Simulation summary

At the r2SCAN+rVV10 level, amorphous Ge29Ga14Se40Te17 (remark: a learned potential made the glass) shows an electronic dielectric constant εel of 10.0 and a static dielectric constant ε0 of 18.7. According to r2SCAN+rVV10, Si18B8.3P5.9Zn2.4O65.5 glass (remark: a learned potential made the glass) has an electronic dielectric constant εel of 2.22 and a static dielectric constant ε0 of 4.42. At the r2SCAN+rVV10 level, Si26.6Al5.5Na4.4O63.6 glass (remark: a learned potential made the glass; the cells have voids) shows an electronic dielectric constant εel of 2.15 and a static dielectric constant ε0 of 4.87. According to r2SCAN+rVV10, amorphous La54Hf46 oxynitride with 33% N (remark: a learned potential made the glass) has an electronic dielectric constant εel of 5.12 and a static dielectric constant ε0 of 25.5. At the r2SCAN+rVV10 level, Si–Ba–Mg–O–N glass (30.9 at.% Si, 8.2 at.% Ba, 3.9 at.% Mg, 23.4 at.% O and 33.7 at.% N) (remark: a learned potential made the glass) shows an electronic dielectric constant εel of 3.38 and a static dielectric constant ε0 of 9.47. At the r2SCAN+rVV10 level, Ti28.2Al6.2O65.6 glass (remark: a learned potential made the glass) shows an electronic dielectric constant εel of 5.14 and a static dielectric constant ε0 of 25.4. At the r2SCAN+rVV10 level, amorphous Hf79Si21 oxynitride with 7% N (remark: a learned potential made the glass) shows an electronic dielectric constant εel of 4.07 and a static dielectric constant ε0 of 16.1.